CrCo2Ir [P4/mmm]; DFT-r2SCAN; magnitude of the spin contribution to the chromium magnetic moment in the presence of SOC 2.83 μ_B; magnitude of the spin contribution to the cobalt magnetic moment in the presence of SOC 1.72 μ_B; magnitude of the spin contribution to the iridium magnetic moment in the presence of SOC 0.50 μ_B; total spin moment (SOC included) 0.72 μB per formula unit
Tl2AgU2Te6 [C2/m, #12]; r2SCAN+rVV10; magnitude of the spin contribution to the uranium magnetic moment in the presence of SOC 1.83 μ_B
RbLiPuO3 [P21/m, #11]; DFT-r2SCAN; magnitude of the spin contribution to the plutonium magnetic moment in the presence of SOC 3.33 μ_B; total spin moment (SOC included) 3.85 μB per formula unit
MnTa2Te6 [C2/m, #12]; r2SCAN+rVV10; magnitude of the spin contribution to the manganese magnetic moment in the presence of SOC 3.53 μ_B
CoIr [P-6m2, #187]; DFT-r2SCAN; magnitude of the spin contribution to the cobalt magnetic moment in the presence of SOC 2.13 μ_B; magnitude of the spin contribution to the iridium magnetic moment in the presence of SOC 0.52 μ_B; total spin moment (SOC included) 2.51 μB per formula unit
Cs3Y2USe6 [C2/m, #12]; r2SCAN+rVV10; magnitude of the spin contribution to the uranium magnetic moment in the presence of SOC 2.56 μ_B
ThCo2Si2 [I4/mmm, #139]; DFT-r2SCAN; magnitude of the spin contribution to the cobalt magnetic moment in the presence of SOC 0.79 μ_B; total spin moment (SOC included) 1.38 μB per formula unit
Sc8Fe2Au [C2/m, #12]; DFT-r2SCAN; magnitude of the spin contribution to the iron magnetic moment in the presence of SOC 1.93 μ_B
K2CdUTe4 [P2/m, #10]; r2SCAN+rVV10; magnitude of the spin contribution to the uranium magnetic moment in the presence of SOC 2.09 μ_B; total spin moment (SOC included) 1.93 μB per formula unit
ScTi2Te4 [C2/m]; r2SCAN+rVV10; magnitude of the spin contribution to the titanium magnetic moment in the presence of SOC 1.11 μ_B
RhPd2Pt6 [C2/m, #12]; DFT-r2SCAN; magnitude of the spin contribution to the rhodium magnetic moment in the presence of SOC 1.07 μ_B; magnitude of the spin contribution to the palladium magnetic moment in the presence of SOC 0.32 μ_B; magnitude of the spin contribution to the platinum magnetic moment in the presence of SOC 0.26 μ_B; total spin moment (SOC included) 3.19 μB per formula unit
LaCoSn2 [Cmcm, #63]; DFT-r2SCAN; magnitude of the spin contribution to the cobalt magnetic moment in the presence of SOC 1.19 μ_B
MoCoIr2 [Amm2, #38]; DFT-r2SCAN; magnitude of the spin contribution to the cobalt magnetic moment in the presence of SOC 1.65 μ_B
Hf2Fe3Si [P63/mmc, #194]; DFT-r2SCAN; magnitude of the spin contribution to the hafnium magnetic moment in the presence of SOC 0.45 μ_B; magnitude of the spin contribution to the iron magnetic moment in the presence of SOC 2.08 μ_B; total spin moment (SOC included) 4.39 μB per formula unit
EuNiAtO6 [P312]; r2SCAN+U; magnitude of the spin contribution to the europium magnetic moment in the presence of SOC 6.00 μ_B; magnitude of the spin contribution to the nickel magnetic moment in the presence of SOC 1.65 μ_B; total spin moment (SOC included) 7.97 μB per formula unit
antifluorite K2ReBr6; r2SCAN+rVV10; magnitude of the spin contribution to the rhenium magnetic moment in the presence of SOC 1.91 μ_B
Tl3CrPu2Se6 [C2/m]; r2SCAN+rVV10; magnitude of the spin contribution to the chromium magnetic moment in the presence of SOC 3.08 μ_B; magnitude of the spin contribution to the plutonium magnetic moment in the presence of SOC 4.60 μ_B; total spin moment (SOC included) 12.69 μB per formula unit
YbCd(OH)2Br2 [P3m1, #156]; r2SCAN+rVV10; magnitude of the spin contribution to the ytterbium magnetic moment in the presence of SOC 0.12 μ_B; total spin moment (SOC included) 0.12 μB per formula unit
Ba2YbIrO6 [Fm-3m]; DFT-r2SCAN; magnitude of the spin contribution to the ytterbium magnetic moment in the presence of SOC 0.78 μ_B; magnitude of the spin contribution to the iridium magnetic moment in the presence of SOC 0.78 μ_B; total spin moment (SOC included) 2.69 μB per formula unit
ScNiRhPt [Pmmm, #47]; DFT-r2SCAN; magnitude of the spin contribution to the nickel magnetic moment in the presence of SOC 0.76 μ_B; magnitude of the spin contribution to the rhodium magnetic moment in the presence of SOC 0.34 μ_B; magnitude of the spin contribution to the platinum magnetic moment in the presence of SOC 0.15 μ_B; total spin moment (SOC included) 1.05 μB per formula unit
NbMnCoIr [Pmmm, #47]; DFT-r2SCAN; magnitude of the spin contribution to the manganese magnetic moment in the presence of SOC 3.77 μ_B; magnitude of the spin contribution to the cobalt magnetic moment in the presence of SOC 1.71 μ_B; magnitude of the spin contribution to the iridium magnetic moment in the presence of SOC 0.37 μ_B; total spin moment (SOC included) 5.70 μB per formula unit
Ba2AgIrO6 [Fm-3m, #225]; DFT-r2SCAN; magnitude of the spin contribution to the silver magnetic moment in the presence of SOC 0.36 μ_B; magnitude of the spin contribution to the iridium magnetic moment in the presence of SOC 0.98 μ_B; magnitude of the spin contribution to the oxygen magnetic moment in the presence of SOC 0.22 μ_B; total spin moment (SOC included) 3.27 μB per formula unit
Y2CrSbO7 [Imma, #74]; r2SCAN+U; magnitude of the spin contribution to the chromium magnetic moment in the presence of SOC 2.48 μ_B; total spin moment (SOC included) 3.00 μB per formula unit
Li2CuPtO4 [P2/m]; r2SCAN+U; magnitude of the spin contribution to the copper magnetic moment in the presence of SOC 0.66 μ_B
YbPa3O8 [Pm-3m, #221]; DFT-r2SCAN; magnitude of the spin contribution to the ytterbium magnetic moment in the presence of SOC 0.28 μ_B; magnitude of the spin contribution to the protactinium magnetic moment in the presence of SOC 0.04 μ_B; total spin moment (SOC included) 0.14 μB per formula unit
Pu2TeF4 [R-3m]; DFT-r2SCAN; magnitude of the spin contribution to the plutonium magnetic moment in the presence of SOC 4.31 μ_B; total spin moment (SOC included) 9.70 μB per formula unit
NiSbBO5 [C2/c, #15]; r2SCAN+U; magnitude of the spin contribution to the nickel magnetic moment in the presence of SOC 1.69 μ_B
C8H8Br2N4O2Re [C2/c]; r2SCAN+rVV10; magnitude of the spin contribution to the rhenium magnetic moment in the presence of SOC 0.32 μ_B; total spin moment (SOC included) 0.97 μB per formula unit
Cs2CuU3O12 [R-3m, #166]; DFT-r2SCAN; magnitude of the spin contribution to the copper magnetic moment in the presence of SOC 0.92 μ_B; total spin moment (SOC included) 1.82 μB per formula unit
Mg2CrWO6 [P1]; r2SCAN+U; magnitude of the spin contribution to the chromium magnetic moment in the presence of SOC 2.45 μ_B; magnitude of the spin contribution to the tungsten magnetic moment in the presence of SOC 0.39 μ_B
Ir2FeGa [I4/mmm]; DFT-r2SCAN; magnitude of the spin contribution to the iridium magnetic moment in the presence of SOC 0.58 μ_B; magnitude of the spin contribution to the iron magnetic moment in the presence of SOC 3.39 μ_B; total spin moment (SOC included) 4.56 μB per formula unit
Ba2YPtO6 [Fm-3m]; DFT-r2SCAN; magnitude of the spin contribution to the platinum magnetic moment in the presence of SOC 0.14 μ_B; total spin moment (SOC included) 0.39 μB per formula unit